r2SCAN predicts that Ag₂PtO₃ (Cm) has a net magnetic moment per formula unit of 0.00 μB.